Compound & Space group & Theory & Computed energy gap [eV] \\
\hline
Fr2Mn3Cl8 & C2/m & HSE & 4.57 \\
cubic Ra₂BiScO₆ & #225 & HSE & 3.15 \\
trigonal Sb₂B₃N₃Te₂S & #150 & HSE & 0.72 \\
tetragonal RbAg₂Cd₂Cl₇ & #139 & HSE & 2.25 \\
tetragonal Al₂Si & #123 & r²SCAN & 0.00 \\
BiCdO2F & P21/m & HSE & 3.87 \\
rhombohedral PbSnGe₂Te₄ & #160 & HSE & 0.79 \\
trigonal LiCeMg₂Ge₂ & #164 & HSE & 0.00 \\